Calculated properties

CsCl-type FeAl was studied in WC (remark: other calculations of this phase find no net moment), where its magnetic moment per formula unit equals 0.70 μB.